{"formula": "Mn5Ga", "sg": "Cmmm, #65", "xc": "RPA@PBEsol", "remark": "doubtful: it includes the strain energy of another functional's geometry", "energy of formation [eV/atom]": -0.06}
{"formula": "ZnSe", "sg": "R3m", "xc": "r2SCAN meta-GGA", "largest Pockels coefficient [pm/V]": 2.80, "largest n3r [pm/V]": 45.2, "largest n3r over the permittivity along the field [pm/V]": 4.75}
{"formula": "(0001)-oriented La4Ti3O12 surface", "sg": "R-3, #148", "xc": "HSE06, as a correction to r2SCAN", "surface electron affinity by HSE06 [eV]": 1.48, "surface ionisation energy by HSE06 [eV]": 6.13}
{"formula": "KNaCuCl3", "sg": "Cmcm, #63", "xc": "HSE06 hybrid DFT", "calculated band gap [eV]": 4.14}
{"formula": "In2Se3-oct/germanium monosulfide van der Waals heterostructure", "xc": "r2SCAN+rVV10", "remark": "unreliable, as it has next to no gap", "binding energy [meV/Å²]": 16.1, "spacing [Å]": 3.24, "interface dipole [eV]": 0.246}
{"formula": "ZnSe1−xTex (x = 0.1875)/In0.0625Al0.4375Ga0.5P0.75Sb0.25 heterojunction, coherently strained to (110)-oriented Ge", "xc": "HSE06 with spin–orbit coupling", "hole barrier from the first layer into the second [eV]": -0.502, "calculated first layer's gap [eV]": 2.020, "calculated second layer's gap [eV]": 1.618}
{"formula": "(301)-oriented AgCo3Ru4O12 surface", "sg": "Im-3, #204", "xc": "r2SCAN meta-GGA", "surface energy [J/m2]": 1.54}
{"formula": "HfTiGa2Sb2", "sg": "Imma, #74", "xc": "r2SCAN+SOC", "volume [Å³/atom]": 20.4}